Simulation summary

At the GGA-PBEsol level, body-centered tetragonal In shows a cell volume V (2 atoms) of 51.84 Å³ and a volume per atom of 25.92 Å³. According to GGA-PBEsol, Ba2PbSe4 in I4/mmm, tetragonal has a cell volume V of 462.5 Å³ and a number of atoms in the cell of 14. At the r²SCAN level, InBr in Cmcm, orthorhombic shows a cell volume V of 260.4 Å³ and a number of formula units Z of 4. At the r²SCAN level, MgTi4Ni5 in P4/mmm, tetragonal shows a cell volume V (10 atoms) of 135.9 Å³ and a volume per atom of 13.59 Å³. According to r2SCAN+rVV10, Sc4TaN5 in P6_3/mmc, hexagonal has a cell volume V (Z = 2) of 219.8 Å³ and a volume per atom of 10.99 Å³. According to r²SCAN, InAl3P4 in Pmn21 has a cell volume V (16 atoms) of 347.2 Å³. According to r²SCAN, Ca3IrIn in Fmmm, orthorhombic has a cell volume V of 1066 Å³ and a number of atoms in the cell of 40. According to PBE+D3, Sn2GeSi in P-4m2, tetragonal has a cell volume V of 115.1 Å³, a number of formula units Z of 1 and a volume per atom of 28.78 Å³. At the r²SCAN level, MoGa4 in Im-3m, cubic shows a cell volume V (Z = 2) of 198.7 Å³. At the r²SCAN level, LiBe4P3 in R-3m shows a cell volume V (hexagonal axes) of 320.2 Å³ and a number of formula units Z of 3. According to HSE, triclinic ZnMoO4 has a cell volume V of 527.0 Å³, a number of formula units Z of 6 and a volume per atom of 14.64 Å³. According to r2SCAN+U, Na2MnRuO4 in P2/m, monoclinic has a cell volume V (8 atoms) of 88.64 Å³ and a volume per atom of 11.08 Å³.